At the r²SCAN+rVV10 shifted to the HSE06 gap level, CsCrP2O2Se4S [C2, monoclinic] shows a refractive index at 589 nm (at 39° from a) of 2.13, a refractive index at 589 nm (at 43° from c) of 2.52 and a refractive index at 589 nm (along b) of 2.76.
At the r²SCAN level, Cu4Au4Zn [I4/mmm, tetragonal] shows a volume of 14.5 Å³ per atom.
At the HSE06 level, CsAgYBr6 [C2, monoclinic] shows a sizes of the largest moments within atomic spheres (Ag) of 0.33 μB and a sizes of the largest moments within atomic spheres (Br) of 0.14 μB.
According to r²SCAN+rVV10, Sr4SnTe5 [I4] has a formation energy of -1.67 eV per atom.
According to r²SCAN, Sr2Au4Ge3Si [P-4m2, tetragonal] has an electrons per atom (filled shells, Si 3p) of 3.1 and a band centre from the Fermi level (filled shells, Si 3p) of -3.41 eV.
According to r²SCAN+U, Sr2YFe2GaO7 [Cc, monoclinic] has a mean Bader basin volume (Sr) of 16.9 Å³, a mean Bader basin volume (Y) of 12.5 Å³, a mean Bader basin volume (Fe) of 10.8 Å³, a mean Bader basin volume (Ga) of 9.4 Å³ and a mean Bader basin volume (O) of 14.7 Å³.
At the r²SCAN+rVV10 level, SbI3Cl8 [P-1] shows a calculated band gap of 1.38 eV.
At the r²SCAN+rVV10 level, ReSbOF9 [P2_1/c, monoclinic] shows a quadrupole coupling size (Sb) of 167 MHz, a highest NQR line (Sb) of 45.1 MHz, a field gradient Vzz (O) of 4.10 ×10²¹ V/m², a field gradient's asymmetry (O) of 0.81, a quadrupole coupling size (O) of 2.54 MHz and a highest NQR line (O) of 0.692 MHz.